DFT results

formula	space group	case	functional	remark	result
triclinic B4 Bi1 H3 O9	No. 2	-	HSE06 hybrid DFT	-	theoretical minimum direct band gap 5.95 eV; theoretical electronic band gap E_g with SOC included 5.10 eV; theoretical direct gap E_g,dir with spin-orbit coupling included 5.28 eV
rhombohedral Br6 Na3 Sm1	No. 148	H interstitial, defect formation energy minimized over growth conditions	r2SCAN+rVV10 with HSE06 band edges	-	defect formation energy at the valence band maximum (q = +1) -0.66 eV; defect formation energy at the valence band maximum (q = 0) 2.88 eV; defect formation energy at the valence band maximum (q = -1) 5.78 eV
tetragonal Ir1 La1 Sc1 Sr2	No. 123	-	HSE06 hybrid DFT	-	lowest ω_opt(Γ) (< 0 if imaginary) 56.12 cm⁻¹
monoclinic Al2 Ga1 N3	No. 8	substitutional Mg on the Ga site, at (0.33, 0, 0.66), Wyckoff 2a	r2SCAN with HSE06 band edges	further charges may be stable	ε(0/1−) − E_v 0.94 eV; E_c − ε(0/1−) 3.74 eV
beta-Ga2O3	No. 12	C–F defect pair (C_O–F_O)	HSE06 hybrid DFT	C_O–F_O(+6) may not be converged	total magnetization for charge state q = +6 1 μ_B
Co2MnSi(110) contact on Ge(110)	-	-	r2SCAN+rVV10 with HSE06 band edges	this method failed a lab check: a barrier's change between two metals on one substrate	φ_Bn 0.455 eV; φ_Bp 0.216 eV
monoclinic Cd3 Pb1 S4	No. 6	-	TM	doubtful: it relaxed to a cell whose proportions differ from the given one's by over 8%	hole effective mass (harmonic mean over directions) 1.331 m_e
rhombohedral As1 B1 La2 Pd6	No. 166	-	r2SCAN meta-GGA	-	average interband contribution to Im(ε) in the 800–2500 nm range 28
tetragonal Ru2 Sn1 Zr1	No. 123	-	r2SCAN meta-GGA	-	ρλ along the worst axis 249 ×10⁻¹⁶ Ω m²
hexagonal Ag1 La3 Se7 Sn1	No. 173	-	r2SCAN+rVV10 and r2SCAN	-	most intense Raman peak 197 cm⁻¹; percent of the area under the Raman spectrum due to the strongest band 34; Raman efficiency of the strongest peak 3800 ×10⁻⁹ per cm per sr; Raman efficiency summed over all modes 11000 ×10⁻⁹ per cm per sr; orientationally averaged clamped-ion permittivity 8.12
orthorhombic ordered CdSe0.25S0.75	No. 31	-	r2SCAN+rVV10	-	shear elastic modulus 15 GPa; elastic modulus 42 GPa
tetragonal Ag2 Au2 Ga1	No. 127	-1% uniaxial deformation along [110]	MACE-MPA-0 (machine-learned potential)	-	mean atomic volume 19.2 Å^3/atom